Simulation summary

Calculations on the point defect F_i in ScNa3F6 (space group No. 14) with DD-RSH-CAM yield a (1+/0) defect level above the top of the valence band of 3.10 eV, a (1+/0) defect level below the bottom of the conduction band of 10.83 eV, a (0/1-) defect level above the top of the valence band of 5.45 eV and a (0/1-) defect level below the bottom of the conduction band of 8.48 eV.
Calculations on a GaFeMn(010) slab (space group No. 62) with DFT-r2SCAN yield a vacuum work function of 4.43 eV.
With r2SCAN+rVV10, we obtain for amorphous 57.3SiO2–20.8CaO–17.7ZrO2–4.2B2O3 (mol%) (remark: a learned potential made the glass) a minimum thermal conductivity κ_min at 300 K from the Cahill model of 0.96 W/m-K, a high-temperature minimum thermal conductivity (Cahill model) of 1.1 W/m-K, a compressional wave velocity of 5.30 km/s and a S-wave velocity of 2.96 km/s.
With r2SCAN + SOC, we obtain for Rh5Cr3 (space group No. 65) a MAE per unit volume of 0.31 MJ/m³, a MAE of 0.071 meV per magnetic atom and a spin magnetization of 0.16 T.
With DFT-r2SCAN, we obtain for gamma-BiB3O6 (space group P21/c) (at 300 K) an a-axis phonon thermal conductivity κ_ph of 4.0 W/m-K, a lattice thermal conductivity κ_l in the b direction of 4.2 W/m-K and a lattice thermal conductivity along the c axis of 4.0 W/m-K.
With DFT-r2SCAN, we obtain for Sc6Os7Al16 (space group Fm-3m) a reflectance (λ = 450 nm) of 44 %, a reflectance (λ = 550 nm) of 50 %, a reflectance (λ = 633 nm) of 51 % and a reflectance (λ = 650 nm) of 51 %.
With r2SCAN+rVV10, we obtain for CrAgP2Se6 (space group No. 5) a barycentre of the filled part of the Se 4p band referenced to the valence band edge E_v of -3.15 eV.
With DFT-r2SCAN, we obtain for AlIn2Zr (space group No. 119) a mean atomic volume of 20.8 Å³/atom.
Calculations on the (10-11) surface of ZrFe6Ge6 (space group P6/mmm) with DFT-r2SCAN yield a γ_surf of 1.45 J m-2.
With r2SCAN+U+rVV10, we obtain for WRb2Br4F2 (space group No. 12) an electron effective mass along [100] of 10 m₀ and a b-axis electron effective mass of 24 m₀.
With DFT-PBEsol, we obtain for AlCr2TaC2 (space group No. 194) an electronic DOS in a window of about ±0.4 eV centered on the Fermi energy of 0.651 states/eV per atom, a spin polarisation near the Fermi level of 14.58 %, a G_Hill of 121.5 GPa, a Hill-averaged Young's modulus of 298.9 GPa, a C11 of 331.2 GPa and a C12 of 60.14 GPa.
With DFT-r2SCAN, we obtain for ZnLaGe (space group No. 187) a mean atomic volume of 23.2 Å³/atom.
With r2SCAN+rVV10, we obtain for C20H36BrCuN4 (space group No. 119) a hydrostatic pressure coefficient of the energy gap of 107 meV/GPa, a calculated band-gap deformation potential dE_g/d ln V of -1.21 eV, a calculated derivative of the smallest direct gap with respect to ln V of -1.53 eV and a modulus of hydrostatic compression of 11.3 GPa.
With HISS, we obtain for a SnCrO4(100) slab (space group No. 119) (3.8 Å film) a calculated VBM–CBM gap of 3.23 eV.
Calculations on HfPdPt2 (space group P4/mmm) with DFT-r2SCAN yield a ΔH_f of -1.08 eV per atom.
Calculations on RbHoSnTe3 (space group P21/m) with r2SCAN+rVV10 yield a hole effective mass along b of 0.70 m₀, an effective mass of holes in the [101] direction of 0.87 m₀ and an effective hole mass 14° away from the [10−1] direction of 9.1 m₀.
With GW (G0W0@HSE06), we obtain for BiK2SbO4 (space group No. 5) a calculated VBM–CBM gap of 3.42 eV.
Calculations on SF6 (space group No. 164) with r2SCAN+rVV10 yield a ΔH_f of -1.96 eV per atom.
Calculations on the CaSe(100)/AlSb(110) interface with r2SCAN+rVV10 with HSE06 band edges yield a valence band offset ΔE_v (positive if lower in AlSb) of -1.19 eV and a conduction band offset ΔE_c (positive if lower in AlSb) of 0.10 eV.
Calculations on BiCa2LiSe4 (space group No. 10) with r2SCAN+rVV10 yield a magnitude of C_Q(Bi) of 187 MHz and a max. NQR freq. (Bi) of 31.1 MHz.
Calculations on the point defect V_Sc× in MgCu2-type Al2Sc (Sc-rich) with DFT-r2SCAN yield an E_f (unrelaxed) of 2.95 eV and a total magnetic moment change ΔM of 0.0 Bohr magnetons.
Calculations on hole carriers in ordered InSe0.75S0.25 (space group No. 186) with r2SCAN + SOC (remark: The undoped crystal's own electrons and holes change the coefficient by 10 μV/K or more up to 10¹⁸ per cm³ at 900 K, and the second set's often at heavier doping and lower temperature too. Those values hang on the gap, and on giving electrons and holes the same relaxation time. r2SCAN usually makes a gap too narrow. HSE06 gives these bands a gap of 1.25 eV) yield a S (600 K, doping 1e+18 cm⁻³) of 542 uV/K, a S (600 K, doping 1e+19 cm⁻³) of 345 uV/K and a S (600 K, doping 1e+20 cm⁻³) of 152 uV/K.
Calculations on Sr2PdPtZn (space group Imm2) with DFT-r2SCAN yield a shear modulus μ of 28.0 GPa, an E of 73.2 GPa, a Poisson's ratio ν of 0.31, a density of 7.61 g/cm^3, a modulus of hydrostatic compression of 62.3 GPa and a universal anisotropy index (5G_V/G_R + K_V/K_R − 6) of 0.29.
Calculations on AuPtAg2Ba (space group No. 107) with DFT-r2SCAN yield a ΔH_f of -0.41 eV per atom.